DFT results

CuInSn (P4/nmm, tetragonal) by LDA (remark: doubtful: it includes the strain energy of another functional's geometry) => configurational energy (P42/mmc ordering taken as zero) 5.295 meV/atom